DFT results

DFT (r2SCAN) gives Ti3Ir2Pd [P4/mmm] a Fermi-level density of states g(EF) in the presence of SOC of 0.78 per eV per atom.
DFT (r2SCAN) predicts that Pt2MnIn [Pmmn] has a Fermi-level density of states g(EF) in the presence of SOC of 0.26 per eV per atom.
DFT (r2SCAN) gives Ni14RhPt [Amm2] a Fermi-level density of states g(EF) in the presence of SOC of 1.07 per eV per atom and a cohesive energy per atom with spin-orbit coupling (SOC) of 4.63 eV atom⁻¹.
DFT (r2SCAN) predicts that Li2CrPaSe4 [P2/m] has a Fermi-level density of states g(EF) in the presence of SOC of 0.29 per eV per atom.
DFT (r2SCAN) predicts that Ti4TaC4 [I4/m] has a Fermi-level density of states g(EF) in the presence of SOC of 0.43 per eV per atom and a cohesive energy per atom with spin-orbit coupling (SOC) of 7.18 eV atom⁻¹.
DFT (r2SCAN) predicts that Ta2MnB2 [Immm] has a Fermi-level density of states g(EF) in the presence of SOC of 0.44 per eV per atom and a cohesive energy per atom with spin-orbit coupling (SOC) of 6.80 eV atom⁻¹.
r2SCAN+rVV10 gives NaAmSe2 [R-3m] a Fermi-level density of states g(EF) in the presence of SOC of 0.63 per eV per atom.
DFT (r2SCAN) gives Ta2VCr3 [R-3m] a Fermi-level density of states g(EF) in the presence of SOC of 0.57 per eV per atom and a cohesive energy per atom with spin-orbit coupling (SOC) of 5.06 eV atom⁻¹.
r2SCAN+rVV10 predicts that ZrAt2Cl [Cmcm] has a Fermi-level density of states g(EF) in the presence of SOC of 0.26 per eV per atom.
DFT (r2SCAN) gives La5Al2Sn5 [C2/m] a Fermi-level density of states g(EF) in the presence of SOC of 0.44 per eV per atom.
DFT (r2SCAN) gives Sc2IrGa6 [Cmmm] a Fermi-level density of states g(EF) in the presence of SOC of 0.31 per eV per atom.
DFT (r2SCAN) gives Sc2Hf3Al [Cmmm] a Fermi-level density of states g(EF) in the presence of SOC of 1.01 per eV per atom and a cohesive energy per atom with spin-orbit coupling (SOC) of 5.04 eV atom⁻¹.
DFT (r2SCAN) predicts that C14 YbRu2 has a Fermi-level density of states g(EF) in the presence of SOC of 2.35 per eV per atom.
r2SCAN+rVV10 predicts that Ba2Au3SnSb4 [P-4m2] has a Fermi-level density of states g(EF) in the presence of SOC of 0.28 per eV per atom.
r2SCAN+rVV10 gives Th4GeTe4 [C2/m] a Fermi-level density of states g(EF) in the presence of SOC of 0.43 per eV per atom.
DFT (r2SCAN) predicts that MgAuZn3 [P21/m] has a Fermi-level density of states g(EF) in the presence of SOC of 0.31 per eV per atom.
DFT (r2SCAN) gives Ba2SnRuO6 [Fm-3m] a Fermi-level density of states g(EF) in the presence of SOC of 0.08 per eV per atom.
r2SCAN+rVV10 gives Ca8Bi3Sb3 [C2] a Fermi-level density of states g(EF) in the presence of SOC of 0.43 per eV per atom.
DFT (r2SCAN) predicts that ZrNiSb [P-6m2] has a Fermi-level density of states g(EF) in the presence of SOC of 0.75 per eV per atom.
DFT (r2SCAN) gives Hf4Co3Ru [I4/mmm] a Fermi-level density of states g(EF) in the presence of SOC of 0.44 per eV per atom and a cohesive energy per atom with spin-orbit coupling (SOC) of 6.02 eV atom⁻¹.
DFT (r2SCAN) gives Cu2SbTe [P-6m2] a Fermi-level density of states g(EF) in the presence of SOC of 0.43 per eV per atom.
DFT (r2SCAN) gives Sr2Pt3Ga4Al [P-4m2] a Fermi-level density of states g(EF) in the presence of SOC of 0.44 per eV per atom.
DFT (r2SCAN) gives La2Ir2Si [C2/c] a Fermi-level density of states g(EF) in the presence of SOC of 0.58 per eV per atom and a cohesive energy per atom with spin-orbit coupling (SOC) of 5.94 eV atom⁻¹.
DFT (r2SCAN) gives Sr4ZnSn [P-1] a Fermi-level density of states g(EF) in the presence of SOC of 0.34 per eV per atom.